DFT results

According to DFT-r2SCAN, Sr2SnWO6 (P-62c) has a mass per unit volume of 7.24 g cm⁻³, an energy above the convex hull of competing phases of 191 meV atom⁻¹ and a cohesive energy per atom of 5.67 eV/atom.
At the DFT-r2SCAN level, MgPdPt (Pnma, #62) shows an ω_p of 4.17 eV, an rms band velocity at the Fermi level of 5.66 ×10⁵ m/s, a ρ_0 × λ of 17.3 ×10⁻¹⁶ Ω m², a lowest free-carrier plasma energy of 3.84 eV, a max. plasma freq. of 4.54 eV and a resistivity scaling figure of merit ρλ for the best axis of 15.0 ×10⁻¹⁶ Ω m².